Computed values

Calculations on C30H36Br2N2S4 [P-1] with HSE06+D3 yield a unit-cell volume (Z = 1) of 801.2 Å³ and a volume per atom of 10.83 Å³.